Computed values

MgFeRhO4 (P4122) was studied in r²SCAN+U, where its rms displacement of Mg along c at 298 K equals 0.073 Å, its Mg RMS displacement ⊥ c at 298 K equals 0.073 Å, its rms displacement of Fe along c at 298 K equals 0.070 Å, its Fe RMS displacement ⊥ c at 298 K equals 0.071 Å, its rms displacement of Rh along c at 298 K equals 0.055 Å and its Rh RMS displacement ⊥ c at 298 K equals 0.056 Å. Within DFT-r2SCAN, Na2BaMg(PO4)2 (P-3) is found to have an rms displacement of P along c at 298 K of 0.069 Å, a P RMS displacement ⊥ c at 298 K of 0.069 Å, an rms displacement of O along c at 298 K of 0.097 Å and an O RMS displacement ⊥ c at 298 K of 0.102 Å. Within r²SCAN+U, monoclinic MnCO3 (manganese carbonate) (P2/c) is found to have a u$_{rms}$(O) along a at 298 K of 0.113 Å, an rms displacement of O along the b axis at 298 K of 0.100 Å and an rms displacement of O along c at 298 K of 0.110 Å. Within r²SCAN+rVV10, Cs2SiSe4 (C2/m) is found to have a u$_{rms}$(Cs) along a at 298 K of 0.162 Å, an rms displacement of Cs along the b axis at 298 K of 0.175 Å, an rms displacement of Cs along c at 298 K of 0.154 Å, a u$_{rms}$(Si) along a at 298 K of 0.128 Å, an rms displacement of Si along the b axis at 298 K of 0.145 Å and an rms displacement of Si along c at 298 K of 0.130 Å.